CoAl₃O₆ in #146 / r2SCAN+U / magnetic moment per atom 0.00 μB/atom